{"formula": "SnWV", "sg": "P4/nmm, tetragonal", "xc": "r2SCAN", "cell volume V [Å³]": 112.9, "number of atoms in the cell": 6}
{"formula": "α-Zr", "xc": "r2SCAN", "volume of the unit cell (2 atoms) [Å³]": 47.01}
{"formula": "RbSmSe2", "sg": "R-3m", "xc": "r2SCAN+rVV10", "cell volume V (hexagonal axes, Z = 3) [Å³]": 375.7}
{"formula": "ordered CdSe0.4Te0.6", "sg": "I-4m2, tetragonal", "xc": "LDA", "cell volume [Å³]": 621.3, "number of atoms in the cell": 20}
{"formula": "Ni12Li2As7", "sg": "P-6, hexagonal", "xc": "r2SCAN+rVV10", "conventional cell volume [Å³]": 269.8, "number of formula units Z": 1}
{"formula": "Ba3HfTi2O9", "sg": "P4mm", "xc": "PBEsol", "unit cell volume [Å³]": 199.2, "number of formula units Z": 1}
{"formula": "PbSrLi2Sb2", "sg": "P-3m1, trigonal", "xc": "PBEsol+D3(BJ)", "cell volume V (6 atoms) [Å³]": 145.7}
{"formula": "Nb4GaSe4S4", "sg": "F-43m, cubic", "xc": "r2SCAN", "unit-cell volume [Å³]": 1058, "number of atoms in the cell": 52, "volume per atom [Å³]": 20.34}
{"formula": "SnSi2Ge3", "sg": "Imm2, orthorhombic", "xc": "PBEsol", "volume of the conventional unit cell (12 atoms) [Å³]": 282.1, "volume per atom [Å³]": 23.50}
{"formula": "VNbO5", "sg": "P4/nmm, tetragonal", "xc": "PET-OMAD-S (machine-learned potential)", "unit cell volume [Å³]": 187.5, "number of formula units Z": 2, "volume per atom [Å³]": 13.39}
{"formula": "fluorite-type LaH2", "xc": "r2SCAN+rVV10", "unit-cell volume (12 atoms) [Å³]": 180.0}
{"formula": "AuBa3O4", "sg": "Pmma, orthorhombic", "xc": "r2SCAN+rVV10", "unit cell volume [Å³]": 604.8, "number of formula units Z": 4}